{"formula": "MgNi8", "sg": "I4/mmm", "xc": "r2SCAN meta-GGA", "real dielectric function ε1(633 nm)": -12, "imaginary dielectric function ε2(633 nm)": 21}
{"formula": "SrMg3Pd", "sg": "P21/m", "xc": "r2SCAN meta-GGA", "real dielectric function ε1(633 nm)": -15, "imaginary dielectric function ε2(633 nm)": 8.9}
{"formula": "CoIrGa2", "sg": "Fm-3m", "xc": "r2SCAN meta-GGA", "real dielectric function ε1(633 nm)": -2.5, "imaginary dielectric function ε2(633 nm)": 24}
{"formula": "ZrCoPdZn", "sg": "F-43m", "xc": "r2SCAN meta-GGA", "real dielectric function ε1(633 nm)": 3.8, "imaginary dielectric function ε2(633 nm)": 19}
{"formula": "ordered SrIn0.5Al0.5", "sg": "P4/mmm", "xc": "r2SCAN meta-GGA", "real dielectric function ε1(633 nm)": -6.4, "imaginary dielectric function ε2(633 nm)": 13}
{"formula": "Pt2Zn3Ge2", "sg": "P63/mmc", "xc": "r2SCAN meta-GGA", "real dielectric function ε1(633 nm)": -5.7, "imaginary dielectric function ε2(633 nm)": 22}
{"formula": "Ca2Pt6B", "sg": "Fm-3m", "xc": "r2SCAN meta-GGA", "real dielectric function ε1(633 nm)": -5.2, "imaginary dielectric function ε2(633 nm)": 30}
{"formula": "NbMoPt6", "sg": "Pmm2", "xc": "r2SCAN meta-GGA", "real dielectric function ε1(633 nm)": 13, "imaginary dielectric function ε2(633 nm)": 36}
{"formula": "Ag2Au3In", "sg": "Cmmm", "xc": "r2SCAN meta-GGA", "real dielectric function ε1(633 nm)": -16, "imaginary dielectric function ε2(633 nm)": 9.4}
{"formula": "YSc5Pd6", "sg": "Cmmm", "xc": "r2SCAN meta-GGA", "real dielectric function ε1(633 nm)": -5.5, "imaginary dielectric function ε2(633 nm)": 5.9}
{"formula": "MgRh6Zn5", "sg": "Immm", "xc": "r2SCAN meta-GGA", "real dielectric function ε1(633 nm)": -1.6, "imaginary dielectric function ε2(633 nm)": 9.7}
{"formula": "CaCuIn4", "sg": "Cmcm", "xc": "r2SCAN meta-GGA", "real dielectric function ε1(633 nm)": -19, "imaginary dielectric function ε2(633 nm)": 25}